Computed values

ZnSi64 (space group P-43m) / DFT (r2SCAN) / calculated band gap: 0.1 eV
CaIn2Ga2 (space group I4/mmm), (100) surface, 9.1 Å film / DFT (PBEsol) / work function Φ: 4.0 eV
In9Ni13 (space group C2/m) / DFT (r2SCAN) (remark: metallic, and in good metals electrons carry most of the heat) / Pugh's ratio B/G: 2.65 / P-wave velocity VP: 4.76 km/s / transverse elastic wave velocity vt: 2.38 km/s / average acoustic velocity: 2.68 km/s / Debye temperature θD: 327 K / κL,min: 0.89 W m⁻¹ K⁻¹
VFe2Se3 (space group P21/m) / r2SCAN+rVV10 / number of electrons in occupied 3d states per Fe atom: 6.6 / barycentre of the filled part of the Fe 3d band referenced to the valence band edge Ev: -3.23 eV / number of electrons in occupied 3d states per V atom: 3.9 / barycentre of the filled part of the V 3d band referenced to the valence band edge Ev: -2.04 eV / number of electrons in occupied 4p states per Se atom: 4.6 / barycentre of the filled part of the Se 4p band referenced to the valence band edge Ev: -3.69 eV
Ni2BiSr5O10 (space group I4/mmm) / r2SCAN+U / mean Sr Bader volume: 15.8 Å³ / mean Bi Bader volume: 20.5 Å³ / mean Ni Bader volume: 7.2 Å³ / mean O Bader volume: 13.5 Å³
Ag3PdBa4 (space group Pmm2), In_Pd, 1 in 4 / DFT (r2SCAN) / lattice parameter a: 4.667 Å / b-axis length: 4.920 Å / unit cell dimension c: 12.40 Å / mean dopant-site bond length (CN = 2): 2.957 Å / lattice volume change on a per-atom basis: 2.090 %
BiZnSr2N (space group P21/m), at 300 K / r2SCAN+rVV10 / κL along a: 2.1 W m⁻¹ K⁻¹ / lattice thermal conductivity κl in the b direction: 2.8 W m⁻¹ K⁻¹ / lattice part of the thermal conductivity along c: 1.6 W m⁻¹ K⁻¹
TiLaF6 (space group Immm) / r2SCAN+U / mean atomic spin moment of titanium including its induced spin density: 1 μ_B